Within r²SCAN, Y9In3C2 (space group P-3m1) is found to have a R at λ = 450 nm of 48 %, a R at λ = 550 nm of 44 %, a R at λ = 633 nm of 47 % and a R at λ = 650 nm of 47 %. Eu2O2S (space group P-3m1) was studied in r²SCAN, where its R at λ = 450 nm equals 13 %, its R at λ = 550 nm equals 9 %, its R at λ = 633 nm equals 12 % and its R at λ = 650 nm equals 13 %. Within r²SCAN, the Hf-Ni-Rh-Cu compound HfNiRhCu (space group Pmmm) is found to have a R at λ = 450 nm of 62 %, a R at λ = 550 nm of 63 %, a R at λ = 633 nm of 62 % and a R at λ = 650 nm of 62 %. Zr2AuP (space group R-3m) was studied in r²SCAN, where its R at λ = 450 nm equals 43 %, its R at λ = 550 nm equals 45 %, its R at λ = 633 nm equals 50 % and its R at λ = 650 nm equals 51 %. perovskite-type NdRh3B was studied in r²SCAN, where its R at λ = 450 nm equals 59 %, its R at λ = 550 nm equals 52 %, its R at λ = 633 nm equals 54 % and its R at λ = 650 nm equals 54 %. Within r2SCAN+rVV10, Y4PTeSe2 (space group P2/m) is found to have a R at λ = 450 nm of 19 %, a R at λ = 550 nm of 17 %, a R at λ = 633 nm of 44 % and a R at λ = 650 nm of 49 %. scandium tin bismuth telluride (Sc4SnBiTe2) (space group P2/m) was studied in r2SCAN+rVV10, where its R at λ = 450 nm equals 38 %, its R at λ = 550 nm equals 40 %, its R at λ = 633 nm equals 42 % and its R at λ = 650 nm equals 42 %. Within r²SCAN, the Mg-Zr compound Mg7Zr2 (space group P-31m) is found to have a R at λ = 450 nm of 73 %, a R at λ = 550 nm of 67 %, a R at λ = 633 nm of 68 % and a R at λ = 650 nm of 68 %. lanthanum platinum germanide (LaPtGe3) (space group I4mm) was studied in r²SCAN, where its R at λ = 450 nm equals 53 %, its R at λ = 550 nm equals 57 %, its R at λ = 633 nm equals 60 % and its R at λ = 650 nm equals 60 %. Within r²SCAN, the Zr-Ni-Au-Al compound ZrNiAuAl (space group P-6m2) is found to have a R at λ = 450 nm of 50 %, a R at λ = 550 nm of 49 %, a R at λ = 633 nm of 44 % and a R at λ = 650 nm of 43 %. Within r2SCAN+rVV10, Y3Bi2Te (space group P-3m1) is found to have a R at λ = 450 nm of 38 %, a R at λ = 550 nm of 39 %, a R at λ = 633 nm of 36 % and a R at λ = 650 nm of 35 %. Within r²SCAN, the Ca-Sc-In compound CaScIn (space group P6_3/mmc) is found to have a R at λ = 450 nm of 36 %, a R at λ = 550 nm of 55 %, a R at λ = 633 nm of 58 % and a R at λ = 650 nm of 58 %. Within r²SCAN, yttrium nickel gallium silicide (YNi2GaSi) (space group P4/nmm) is found to have a R at λ = 450 nm of 45 %, a R at λ = 550 nm of 50 %, a R at λ = 633 nm of 55 % and a R at λ = 650 nm of 54 %. the Ti-Pt-Zn compound Ti2Pt2Zn (space group P4/mbm) was studied in r²SCAN, where its R at λ = 450 nm equals 54 %, its R at λ = 550 nm equals 57 %, its R at λ = 633 nm equals 60 % and its R at λ = 650 nm equals 61 %. Within r2SCAN+rVV10, La5SbSe4 (space group Immm) is found to have a R at λ = 450 nm of 20 %, a R at λ = 550 nm of 23 %, a R at λ = 633 nm of 18 % and a R at λ = 650 nm of 17 %. Within r²SCAN, Mg2Ir (space group Cmcm) is found to have a R at λ = 450 nm of 46 %, a R at λ = 550 nm of 55 %, a R at λ = 633 nm of 57 % and a R at λ = 650 nm of 57 %.